Simulation summary

Task: estimate the PW91 result for Sc2InGaO6 (R3).
Answer: unit cell volume (hexagonal axes) 353.8 Å³ and number of formula units Z 3

Q: What does r2SCAN+D3(BJ) give for HgZn5S3Se3 (P3m1)?
A: The volume of the conventional unit cell is 261.7 Å³, the number of atoms in the cell is 12 and the volume per atom is 21.81 Å³.

Q: What does DFT (PBE) give for D03 Fe3Ga?
A: The volume of the conventional unit cell is 191.0 Å³ and the number of formula units Z is 4.

Q: What does DFT (PBE) give for Ca3Cu7NiSn4 (P63mc, no. 186)?
A: The volume of the unit cell (Z = 2) is 558.0 Å³ and the volume per atom is 18.60 Å³.

Q: What does r2SCAN+rVV10 give for OsSbTe (P21/c, no. 14)?
A: The volume of the unit cell is 268.3 Å³, the number of formula units Z is 4 and the volume per atom is 22.36 Å³.

Task: estimate the HISS result for La2CoCuC (P4/mmm, no. 123).
Answer: unit-cell volume (Z = 1) 101.0 Å³

Q: What does DFT (PBEsol) give for MgMnP (P4/nmm)?
A: The unit cell volume is 84.37 Å³ and the number of formula units Z is 2.

Task: estimate the r2SCAN+rVV10 result for Al2H3P3O9 (P63/m, no. 176).
Answer: unit cell volume 370.3 Å³ and number of atoms in the cell 34

Q: What does DFT (r2SCAN) give for SrAg2 (P6/mmm, no. 191)?
A: The conventional cell volume is 79.92 Å³ and the number of atoms in the cell is 3.

Task: estimate the DFT (PBEsol) result for Mg6CdO7 (R-3m).
Answer: cell volume (hexagonal axes, 42 atoms) 414.0 Å³ and volume per atom 9.857 Å³

Task: estimate the r2SCAN+D3(BJ) result for PdAgBr6 (C2/m, no. 12).
Answer: cell volume (16 atoms) 455.5 Å³

Q: What does PET-OMat-S (machine-learned potential) give for InBiO2 (P63/mmc, no. 194)?
A: The volume of the unit cell (8 atoms) is 139.4 Å³.

Task: estimate the DFT (PBEsol) result for Hf3TiCN3 (P4mm, no. 99).
Answer: volume of the unit cell 89.43 Å³ and number of atoms in the cell 8

Q: What does DFT (r2SCAN) give for YPd5Al2 (I4/mmm, no. 139)?
A: The cell volume (16 atoms) is 252.8 Å³.

Task: estimate the r2SCAN+rVV10 result for TaPd2 (Immm).
Answer: cell volume (6 atoms) 92.21 Å³ and volume per atom 15.37 Å³

Q: What does HSEsol give for B19 TiPd?
A: The cell volume V is 60.28 Å³ and the number of formula units Z is 2.

Task: estimate the DFT (r2SCAN) result for ScNi2Si2 (I4/mmm, no. 139).
Answer: unit cell volume 137.1 Å³ and number of atoms in the cell 10

Q: What does DFT (PBEsol) give for BaNi2P2O8 (R-3, no. 148)?
A: The unit cell volume (hexagonal axes, Z = 3) is 457.5 Å³.

Task: estimate the DFT (r2SCAN) result for Dy5S6 (C2/m, no. 12).
Answer: unit cell volume (Z = 2) 497.0 Å³

Q: What does PET-MAD (a learned potential that was trained on r2SCAN), at its own relaxed structure and not DFT's give for LiH (Fm-3m, no. 225)?
A: The volume of the unit cell is 64.32 Å³ and the number of formula units Z is 4.

Q: What does HISS give for AgBiO3 (C2/m, no. 12)?
A: The unit cell volume (Z = 4) is 305.3 Å³.

Q: What does DFT (r2SCAN) give for InAl3Sb4 (Fmmm, no. 69)?
A: The volume of the unit cell is 793.0 Å³, the number of formula units Z is 4 and the volume per atom is 24.78 Å³.

Q: What does DFT (r2SCAN) give for Cr2CoGa (P42/mmc, no. 131)?
A: The unit cell volume is 103.9 Å³ and the number of formula units Z is 2.

Q: What does DFT (PBEsol) give for AlGaZnO4 (R3m, no. 160)?
A: The conventional cell volume (hexagonal axes, 21 atoms) is 216.7 Å³ and the volume per atom is 10.32 Å³.